According to SCAN+rVV10, Bi2Ba2O5 (space group P4/mmm, No. 123) has a mean atomic volume of 17.8 Å^3/atom.
At the r²SCAN level, Al4CoBa (space group Pmma, No. 51) shows a Bader partial charge averaged over Ba sites of 1.11 e, a Bader partial charge averaged over Co sites of -4.22 e and a Bader partial charge averaged over Al sites of 0.78 e.
At the r²SCAN level, PuTl2NaF6 (space group C2/m, No. 12) shows an E above hull of 58 meV atom⁻¹, an atomisation energy per atom of 4.34 eV/atom, a mass density of 7.30 g cm⁻³ and a SOC-corrected formation energy of -2.911 eV/atom.
According to r2SCAN+rVV10, the (110) surface of TlSe-type InTlSe2 has a VBM depth below vacuum of 4.64 eV.
At the r2SCAN with HSE06 band edges level, Mo on As's site in TiAs2O7 (space group C2/c) (remark: further charges may be stable) shows an E_ZPL (hole capture, initial charge 0) of 3.76 eV, a lattice relaxation energy for hole capture by the 0 charge state of 1.10 eV, a ⟨ħω⟩ (h⁺ capture, initial q = 0) of 80 meV, a lower bound on the HR factor for hole capture at charge 0 of 13.7, a classical nonradiative hole-trapping barrier (defect charge 0 before capture) of 1.61 eV and a peak photon energy emitted if hole capture by the 0 charge state is radiative of 2.66 eV.
At the r2SCAN+rVV10 level, cubic Ca(100) deposited on ZrSi2-type HfGe2(010) shows an interface separation energy of 2.58 J/m^2, a shortest film–substrate distance of 3.08 Å and a ΔΦ (Ca relative to HfGe2) of -2.39 eV.
At the HSE06+D3(BJ) level, Se4O9 (space group R-3, No. 148) (-1% biaxial strain in the (0001) plane) shows a calculated min. direct gap of 3.460 eV.
According to r2SCAN with HSE06 band edges, Ca-site Nd (Nd_Ca) in NiCa4O6 (space group R-3c, No. 167) (site 18e at 0.37 0 0.25) (remark: further charges may be stable) has an emission FWHM at 300 K for hole capture in charge state 0 of 0.53 eV.
According to rVV10, a 2D sheet of In2SiS3 (space group P-1, No. 2) (2 layers) has an energy of cleavage of 0.45 J/m^2.
At the r²SCAN level, FeMnAs (space group Cmc2_1, No. 36) shows a mass density of 6.97 g cm⁻³, a signed distance to the hull of all other phases (positive above) of 201 meV atom⁻¹, an atomisation energy per atom of 3.68 eV/atom and a total DOS at the Fermi energy of 0.60 per eV per atom.
According to r²SCAN, the (101) surface of RhMnSi (space group Pnma, No. 62) (top layer MnSi, then Mn) has a sphere-integrated magnetic moment of the topmost manganese atoms of 3.88 μB.
According to r2SCAN+U, VOF (space group P2/m) has a magnetization M of 0.67 μB per atom.